DFT results

According to GAM, CdHgSTe in Pmm2 (+1.6% biaxial strain in the (001) plane, other dimensions held) has a calculated band gap of 0.0 eV. At the r²SCAN+D3(BJ) level, ordered BBr0.5I2.5 in Pm (at 6 GPa) shows an atomic volume of 28 Å^3/atom. At the MACE-MPA-0 (machine-learned potential) level, Be5Zn in F-43m shows a min. optical phonon freq. at Γ (imag. as negative) of 248.9 cm^-1. According to r²SCAN with HSE06 band edges, B_i in Tl3BS3 in P21/m (remark: further charges may be stable) has a no. of unpaired e⁻ (charge +3) of 0.00 and a no. of unpaired e⁻ (charge 0) of 1. At the optB88-vdW level, ordered GeS0.5Te0.5 in R3m (+1.5% biaxial strain in the (0001) plane) shows a min. optical phonon freq. at Γ (imag. as negative) of 53.23 cm^-1. According to N12, MgLu3O in Pm-3m has an atomic volume of 21 Å^3/atom. According to HSE06, Mn3Te2Cl4 in P21/c has a calculated band gap of 1.1 eV. At the GW (G₀W₀@r²SCAN) level, Cd4TeSe2S in I-42m shows a calculated band gap of 1.8 eV. According to HSE06, a nearest-neighbor Sn_Ge–Sn_Ge pair in diamond-cubic Ge has a pair binding energy (p-type limit, EF = Ev, positive means attraction) of -0.10 eV, a pair binding energy (EF = Ev + Eg/2, positive means attraction) of -0.10 eV, a pair binding energy (n-type limit, EF = Ec, positive means attraction) of -0.10 eV and a pair binding energy (neutral pair from neutral constituents, positive means attraction) of -0.10 eV. According to r²SCAN, ScZnAl in Immm has a principal EFG component Vzz at the Sc site of -3.09 ×10²¹ V/m², an asymmetry parameter of the electric field gradient at Sc of 0.07, a Sc NQCC (absolute value) of 16.4 MHz, a highest Sc NQR frequency of 3.52 MHz, a principal EFG component Vzz at the Zn site of 4.67 ×10²¹ V/m² and an asymmetry parameter of the electric field gradient at Zn of 0.00. At the r²SCAN+U level, Sr2MnMoO6 in P21/c shows a modulus of rigidity of 63 GPa and an E of 164 GPa. At the r²SCAN level, BaPb(BO3)2 in R-3 shows a closest B–O contact distance of 1.38 Å, a closest Pb–O contact distance of 2.17 Å and a closest Ba–O contact distance of 2.70 Å. At the r²SCAN level, TmAcW2N6 in C2/c shows an rms displacement of Ac along one axis at 0 K of 3.0 pm and an rms displacement of Ac along one axis at 300 K of 7.6 pm. At the HSE06 level, Zn_Si in a-Si33.33O66.67 (at.%) (mean over sites) (remark: this method missed its lab check; a learned potential made the glass; HSE06 spreads holes too much in silica) shows a vertical (Franck–Condon) -1 → 0 transition level above the VBM of 1.11 eV, a -1 → 0 charge transition level below the conduction band bottom, atoms fixed in the relaxed structure of charge state -1 of 6.39 eV, a vertical (Franck–Condon) -1 → -2 transition level above the VBM of 5.98 eV, a -1 → -2 charge transition level below the conduction band bottom, atoms fixed in the relaxed structure of charge state -1 of 1.51 eV, a vertical (Franck–Condon) -2 → -1 transition level above the VBM of 2.77 eV and a -2 → -1 charge transition level below the conduction band bottom, atoms fixed in the relaxed structure of charge state -2 of 4.72 eV. At the Boltzmann equation in PET-MAD, on a structure that the potential relaxed and DFT didn't level, Y2O2HF in R3m (temperature: 300) shows a directionally averaged lattice contribution to the thermal conductivity at 300 K (MLFF + BTE) of 11.17 W m-1 K-1, a largest eigenvalue of the κl tensor at 300 K (MLIP + BTE) of 11.33 W m-1 K-1, a smallest eigenvalue of κ_lat (ML potential, phonon BTE, T = 300 K) of 10.86 W m-1 K-1, a ratio of maximum to minimum directional lattice thermal conductivity at 300 K from the Boltzmann transport equation with a machine learning interatomic potential of 1.04, a directionally averaged lattice thermal conductivity κL of the isotopically pure crystal at 300 K from the phonon BTE with an ML potential of 11.18 W m-1 K-1 and a MLIP-predicted mean relative line width of the phonon modes at 300 K from the Peierls-Boltzmann equation of 2.09 %. According to r²SCAN, TiMo3(015) in Immm has a surface energy of 3.1 J/m².